When Ba5Au3 (C2/m) is calculated with DFT-r2SCAN, the Ba 5d partial density of states at the Fermi level per eV per Ba atom is 1.11 and the Au 5d partial density of states at the Fermi level per eV per Au atom is 0.037.

When Mn2Pt9Ga (P4/mmm) is calculated with DFT-r2SCAN, the Mn 3d partial density of states at the Fermi level per eV per Mn atom is 0.23, the Pt 5d partial density of states at the Fermi level per eV per Pt atom is 0.82, the Ga 4s partial density of states at the Fermi level per eV per Ga atom is 0.098 and the Ga 4p partial density of states at the Fermi level per eV per Ga atom is 0.087.

When CoRuS4 (P2_1/c) is calculated with DFT-r2SCAN, the Co 3d partial density of states at the Fermi level per eV per Co atom is 0.43, the Ru 4d partial density of states at the Fermi level per eV per Ru atom is 0.15 and the S 3p partial density of states at the Fermi level per eV per S atom is 0.11.

When Mg4Cu3 (P6/mmm) is calculated with DFT-r2SCAN, the Cu 3d partial density of states at the Fermi level per eV per Cu atom is 0.069.

When Sc4Ti2Sn3C3 (C2/c) is calculated with DFT-r2SCAN, the Sc 3d partial density of states at the Fermi level per eV per Sc atom is 0.44, the Ti 3d partial density of states at the Fermi level per eV per Ti atom is 0.64, the Sn 5s partial density of states at the Fermi level per eV per Sn atom is 0.023, the Sn 5p partial density of states at the Fermi level per eV per Sn atom is 0.19 and the C 2p partial density of states at the Fermi level per eV per C atom is 0.036.

When Zr4Ir3Pt (Pm) is calculated with DFT-r2SCAN, the Zr 4d partial density of states at the Fermi level per eV per Zr atom is 0.92, the Ir 5d partial density of states at the Fermi level per eV per Ir atom is 0.29 and the Pt 5d partial density of states at the Fermi level per eV per Pt atom is 0.19.

We ran DFT-r2SCAN on V2Rh5Pt5 (C2/m) and found that its V 3d partial density of states at the Fermi level per eV per V atom is 0.94, its Rh 4d partial density of states at the Fermi level per eV per Rh atom is 1.03 and its Pt 5d partial density of states at the Fermi level per eV per Pt atom is 0.56.

We ran DFT-r2SCAN on VPd4Pt3 (Immm) and found that its V 3d partial density of states at the Fermi level per eV per V atom is 1.50, its Pd 4d partial density of states at the Fermi level per eV per Pd atom is 0.87 and its Pt 5d partial density of states at the Fermi level per eV per Pt atom is 0.83.

When Ni2RuRh2 (P-3m1) is calculated with DFT-r2SCAN, the Ni 3d partial density of states at the Fermi level per eV per Ni atom is 1.58, the Ru 4d partial density of states at the Fermi level per eV per Ru atom is 1.13 and the Rh 4d partial density of states at the Fermi level per eV per Rh atom is 1.05.

We ran DFT-r2SCAN on MgAg8Sn2 (C2/m) and found that its Ag 4d partial density of states at the Fermi level per eV per Ag atom is 0.039, its Sn 5s partial density of states at the Fermi level per eV per Sn atom is 0.089 and its Sn 5p partial density of states at the Fermi level per eV per Sn atom is 0.43.

When HfMn3Rh4 (Im-3m) is calculated with DFT-r2SCAN, the Hf 5d partial density of states at the Fermi level per eV per Hf atom is 0.26, the Mn 3d partial density of states at the Fermi level per eV per Mn atom is 0.38 and the Rh 4d partial density of states at the Fermi level per eV per Rh atom is 0.44.

When Sr3Pd2Al (P2_1/c) is calculated with DFT-r2SCAN, the Sr 4d partial density of states at the Fermi level per eV per Sr atom is 0.52, the Pd 4d partial density of states at the Fermi level per eV per Pd atom is 0.15 and the Al 3p partial density of states at the Fermi level per eV per Al atom is 0.91.

When Cr2Ir (Fd-3m) is calculated with DFT-r2SCAN, the Cr 3d partial density of states at the Fermi level per eV per Cr atom is 0.66 and the Ir 5d partial density of states at the Fermi level per eV per Ir atom is 0.47.

When Sr2CuGa (P2_1/m) is calculated with DFT-r2SCAN, the Sr 4d partial density of states at the Fermi level per eV per Sr atom is 0.44, the Cu 3d partial density of states at the Fermi level per eV per Cu atom is 0.077, the Ga 4s partial density of states at the Fermi level per eV per Ga atom is 0.016 and the Ga 4p partial density of states at the Fermi level per eV per Ga atom is 0.74.

When Ta2NiRh2 (Cmc2_1) is calculated with DFT-r2SCAN, the Ta 5d partial density of states at the Fermi level per eV per Ta atom is 0.48, the Ni 3d partial density of states at the Fermi level per eV per Ni atom is 0.23 and the Rh 4d partial density of states at the Fermi level per eV per Rh atom is 0.30.

When YCoNiSi2 (I-4m2) is calculated with DFT-r2SCAN, the Y 4d partial density of states at the Fermi level per eV per Y atom is 0.46, the Co 3d partial density of states at the Fermi level per eV per Co atom is 0.51, the Ni 3d partial density of states at the Fermi level per eV per Ni atom is 0.30 and the Si 3p partial density of states at the Fermi level per eV per Si atom is 0.20.

We ran DFT-r2SCAN on MgZrPtGa (F-43m) and found that its Zr 4d partial density of states at the Fermi level per eV per Zr atom is 0.56, its Pt 5d partial density of states at the Fermi level per eV per Pt atom is 0.28, its Ga 4s partial density of states at the Fermi level per eV per Ga atom is 0.050 and its Ga 4p partial density of states at the Fermi level per eV per Ga atom is 0.33.

We ran DFT-r2SCAN on Zr6CrRu5 (Immm) and found that its Zr 4d partial density of states at the Fermi level per eV per Zr atom is 0.38, its Cr 3d partial density of states at the Fermi level per eV per Cr atom is 1.43 and its Ru 4d partial density of states at the Fermi level per eV per Ru atom is 0.23.

We ran DFT-r2SCAN on Mg2NiZn (Imm2) and found that its Ni 3d partial density of states at the Fermi level per eV per Ni atom is 0.58 and its Zn 3d partial density of states at the Fermi level per eV per Zn atom is 0.004.

When VWIr3 (P-1) is calculated with DFT-r2SCAN, the V 3d partial density of states at the Fermi level per eV per V atom is 1.21, the W 5d partial density of states at the Fermi level per eV per W atom is 0.68 and the Ir 5d partial density of states at the Fermi level per eV per Ir atom is 0.50.

When Zr2CuGa2 (P4/mbm) is calculated with DFT-r2SCAN, the Zr 4d partial density of states at the Fermi level per eV per Zr atom is 0.63, the Cu 3d partial density of states at the Fermi level per eV per Cu atom is 0.13, the Ga 4s partial density of states at the Fermi level per eV per Ga atom is 0.022 and the Ga 4p partial density of states at the Fermi level per eV per Ga atom is 0.21.

We ran DFT-r2SCAN on YCoC2 (Cmcm) and found that its Y 4d partial density of states at the Fermi level per eV per Y atom is 0.10, its Co 3d partial density of states at the Fermi level per eV per Co atom is 0.21 and its C 2p partial density of states at the Fermi level per eV per C atom is 0.057.

When SrCa4Zn2 (P2_1/m) is calculated with DFT-r2SCAN, the Sr 4d partial density of states at the Fermi level per eV per Sr atom is 0.73, the Ca 3d partial density of states at the Fermi level per eV per Ca atom is 0.63 and the Zn 3d partial density of states at the Fermi level per eV per Zn atom is 0.004.

We ran DFT-r2SCAN on Hf2PtAu6 (C2/m) and found that its Hf 5d partial density of states at the Fermi level per eV per Hf atom is 0.69, its Pt 5d partial density of states at the Fermi level per eV per Pt atom is 0.19 and its Au 5d partial density of states at the Fermi level per eV per Au atom is 0.084.